Simulation summary

r2SCAN+rVV10 predicts that triclinic IrSe₆SnTe [No. 2] has a cell volume (18 atoms) of 495.4 Å³.
r2SCAN predicts that MoNiRu [P21/m] has a cell volume (Z = 2) of 79.08 Å³ and a volume per atom of 13.18 Å³.
PET-OMAD-S (machine-learned potential) gives matlockite-type BaFI [P4/nmm] a cell volume (Z = 2) of 167.9 Å³.
PBEsol gives orthorhombic BeCd₂SeTe₂ [No. 44] a cell volume (Z = 2) of 332.3 Å³.
SevenNet-l3i5 (machine-learned potential) gives tetragonal Au₄W [No. 139] (remark: doubtful: it relaxed to a cell whose proportions differ from the given one's by over 8%) a cell volume (10 atoms) of 176.1 Å³.
PET-OMat-S (machine-learned potential) gives cubic AlAu₆Mg [No. 225] a cell volume of 560.3 Å³ and a number of atoms in the cell of 32.
PBE+U predicts that triclinic BiCdO₆V [No. 2] has a cell volume of 254.0 Å³ and a number of formula units Z of 2.
r2SCAN+rVV10 predicts that cubic germanium monophosphide [No. 216] has a cell volume (8 atoms) of 176.2 Å³.
PBEsol predicts that orthorhombic AgCd₂CuTi₈ [No. 25] has a cell volume (Z = 1) of 199.9 Å³.
r2SCAN+D3(BJ)-ATM predicts that monoclinic CdHg₂MgS₄ [No. 6] has a cell volume of 197.5 Å³ and a number of formula units Z of 1.
r2SCAN gives TlMnRhSe3 [R3m] a cell volume (hexagonal axes, 18 atoms) of 422.6 Å³.
SCAN predicts that cubic Al₃Rh [No. 221] has a cell volume of 56.58 Å³, a number of atoms in the cell of 4 and a volume per atom of 14.14 Å³.
SevenNet-0 (machine-learned potential) predicts that rhombohedral AlIn₂O₆Y [No. 146] has a cell volume (hexagonal axes) of 374.4 Å³ and a number of atoms in the cell of 30.
PBEsol predicts that tetragonal As₈O₈STe₃ [No. 123] has a cell volume (Z = 1) of 298.6 Å³.
HSE06 gives rutile-type beryllium difluoride [No. 136] a cell volume (6 atoms) of 46.20 Å³.
r2SCAN predicts that orthorhombic As₃Ca₃Pd₂ [No. 63] has a cell volume of 697.6 Å³, a number of formula units Z of 4 and a volume per atom of 21.80 Å³.